Simulation summary

Task: estimate the r2SCAN+rVV10 result for ZrRb2Br6 (space group Fm-3m).
Answer: unit cell volume 1190 Å³ and number of formula units Z 4

Task: estimate the r2SCAN+rVV10+SOC result for trigonal barium silicide.
Answer: conventional cell volume 75.68 Å³ and number of formula units Z 1

Q: What does r2SCAN+U give for VFeCa30O32 (space group P4/mmm)?
A: The volume of the unit cell is 865.9 Å³, the number of formula units Z is 1 and the volume per atom is 13.53 Å³.

Task: estimate the GGA-PBE result for La3LuO6 (space group Pm).
Answer: volume of the conventional unit cell (10 atoms) 160.1 Å³

Task: estimate the PET-OMAD-S+D3(BJ) (machine-learned potential) result for CuC4N3 (space group Ima2) (remark: doubtful: it relaxed to a cell whose proportions differ from the given one's by over 8%).
Answer: cell volume (32 atoms) 427.6 Å³ and volume per atom 13.36 Å³

Task: estimate the GGA-PBEsol result for CdMg2S2Te (space group Cmc21).
Answer: conventional cell volume 627.5 Å³ and number of formula units Z 4

Q: What does r²SCAN give for Y6O8(O2) (space group C2/m)?
A: The unit cell volume (32 atoms) is 424.0 Å³.

Q: What does HSE give for HgCd2SeTeS (space group C2)?
A: The conventional cell volume is 715.2 Å³, the number of formula units Z is 4 and the volume per atom is 29.80 Å³.